DFT results

Task: estimate the r2SCAN+rVV10 result for BiPt2Te3 (space group P-3m1).
Answer: plasma frequency 4.57 eV, square root of the mean-square Fermi velocity 7.63 ×10⁵ m/s, figure of merit ρ0λ 19.1 ×10⁻¹⁶ Ω m², lowest plasma frequency ωp 3.86 eV, ωp,max 4.89 eV and ρ × λ (best axis) 17.0 ×10⁻¹⁶ Ω m²

Q: What does r2SCAN+rVV10 give for Y3Te4 (space group Pbam)?
A: The plasma frequency is 2.19 eV, the square root of the mean-square Fermi velocity is 4.92 ×10⁵ m/s, the figure of merit ρ0λ is 51.7 ×10⁻¹⁶ Ω m², the lowest plasma frequency ωp is 1.67 eV, the ωp,max is 2.97 eV and the ρ × λ (best axis) is 28.2 ×10⁻¹⁶ Ω m².

Task: estimate the DFT (r2SCAN) result for Fe6SbSc12 (space group Im-3).
Answer: plasma frequency 1.71 eV, square root of the mean-square Fermi velocity 1.55 ×10⁵ m/s, figure of merit ρ0λ 29.8 ×10⁻¹⁶ Ω m² and degree of transport spin polarisation 35 %

Q: What does DFT (r2SCAN) give for CaGe3Ni (space group Cmmm)?
A: The plasma frequency is 4.21 eV, the square root of the mean-square Fermi velocity is 6.16 ×10⁵ m/s, the figure of merit ρ0λ is 18.6 ×10⁻¹⁶ Ω m², the lowest plasma frequency ωp is 2.29 eV, the ωp,max is 5.05 eV and the ρ × λ (best axis) is 14.1 ×10⁻¹⁶ Ω m².

Task: estimate the DFT (r2SCAN) result for Ni5Cu (space group P-6m2).
Answer: plasma frequency 4.97 eV, square root of the mean-square Fermi velocity 3.11 ×10⁵ m/s, figure of merit ρ0λ 7.83 ×10⁻¹⁶ Ω m², lowest plasma frequency ωp 3.14 eV, ωp,max 5.67 eV and ρ × λ (best axis) 6.02 ×10⁻¹⁶ Ω m²

Task: estimate the DFT (r2SCAN) result for CrGaO6Pt (space group P4_2nm).
Answer: plasma frequency 0.57 eV, square root of the mean-square Fermi velocity 1.53 ×10⁵ m/s, figure of merit ρ0λ 259 ×10⁻¹⁶ Ω m², lowest plasma frequency ωp 0.26 eV, ωp,max 0.67 eV and ρ × λ (best axis) 193 ×10⁻¹⁶ Ω m²

Q: What does DFT (r2SCAN) give for Co3Ni3Ir (space group P63/m)?
A: The plasma frequency is 3.71 eV, the square root of the mean-square Fermi velocity is 2.59 ×10⁵ m/s, the figure of merit ρ0λ is 13.2 ×10⁻¹⁶ Ω m², the lowest plasma frequency ωp is 3.45 eV, the ωp,max is 4.18 eV and the ρ × λ (best axis) is 11.0 ×10⁻¹⁶ Ω m².

Q: What does DFT (r2SCAN) give for InIrO4 (space group P2_1/c)?
A: The plasma frequency is 1.14 eV, the square root of the mean-square Fermi velocity is 1.92 ×10⁵ m/s, the figure of merit ρ0λ is 78.2 ×10⁻¹⁶ Ω m², the lowest plasma frequency ωp is 0.75 eV, the ωp,max is 1.45 eV and the ρ × λ (best axis) is 53.9 ×10⁻¹⁶ Ω m².

Q: What does DFT (r2SCAN) give for Ba2Ge3Zn6 (space group P-62m)?
A: The plasma frequency is 2.66 eV, the square root of the mean-square Fermi velocity is 5.09 ×10⁵ m/s, the figure of merit ρ0λ is 36.3 ×10⁻¹⁶ Ω m², the lowest plasma frequency ωp is 1.83 eV, the ωp,max is 3.82 eV and the ρ × λ (best axis) is 17.5 ×10⁻¹⁶ Ω m².

Q: What does DFT (r2SCAN) give for IrMgO4 (space group Pnc2)?
A: The plasma frequency is 0.63 eV, the square root of the mean-square Fermi velocity is 1.39 ×10⁵ m/s, the figure of merit ρ0λ is 192 ×10⁻¹⁶ Ω m², the lowest plasma frequency ωp is 0.43 eV, the ωp,max is 0.71 eV and the ρ × λ (best axis) is 153 ×10⁻¹⁶ Ω m².

Q: What does DFT (r2SCAN) give for N2Sn5Sr6 (space group Pmmn)?
A: The plasma frequency is 1.76 eV, the square root of the mean-square Fermi velocity is 5.25 ×10⁵ m/s, the figure of merit ρ0λ is 84.4 ×10⁻¹⁶ Ω m², the lowest plasma frequency ωp is 0.39 eV, the ωp,max is 2.94 eV and the ρ × λ (best axis) is 30.0 ×10⁻¹⁶ Ω m².

Task: estimate the DFT (r2SCAN) result for Ag3CaY2 (space group P4/mmm).
Answer: plasma frequency 4.77 eV, square root of the mean-square Fermi velocity 5.97 ×10⁵ m/s, figure of merit ρ0λ 13.8 ×10⁻¹⁶ Ω m², lowest plasma frequency ωp 4.21 eV, ωp,max 5.04 eV and ρ × λ (best axis) 12.5 ×10⁻¹⁶ Ω m²

Task: estimate the DFT (r2SCAN) result for Ag3Ga2Zn3 (space group C2/m).
Answer: plasma frequency 6.16 eV, square root of the mean-square Fermi velocity 10.5 ×10⁵ m/s, figure of merit ρ0λ 14.3 ×10⁻¹⁶ Ω m², lowest plasma frequency ωp 5.59 eV, ωp,max 6.44 eV and ρ × λ (best axis) 13.4 ×10⁻¹⁶ Ω m²

Task: estimate the DFT (r2SCAN) result for Ir2NiSc3 (space group P-3m1).
Answer: plasma frequency 3.08 eV, square root of the mean-square Fermi velocity 3.59 ×10⁵ m/s, figure of merit ρ0λ 20.5 ×10⁻¹⁶ Ω m², lowest plasma frequency ωp 2.65 eV, ωp,max 3.27 eV and ρ × λ (best axis) 18.3 ×10⁻¹⁶ Ω m²

Task: estimate the DFT (r2SCAN) result for Co6Nb2Ta5 (space group R-3m).
Answer: plasma frequency 2.08 eV, square root of the mean-square Fermi velocity 1.60 ×10⁵ m/s, figure of merit ρ0λ 20.2 ×10⁻¹⁶ Ω m², lowest plasma frequency ωp 1.61 eV, ωp,max 2.27 eV and ρ × λ (best axis) 17.1 ×10⁻¹⁶ Ω m²

Q: What does DFT (r2SCAN) give for NiRh2Ru (space group Pmmm)?
A: The plasma frequency is 5.94 eV, the square root of the mean-square Fermi velocity is 4.14 ×10⁵ m/s, the figure of merit ρ0λ is 6.28 ×10⁻¹⁶ Ω m², the lowest plasma frequency ωp is 5.03 eV, the ωp,max is 6.87 eV and the ρ × λ (best axis) is 4.62 ×10⁻¹⁶ Ω m².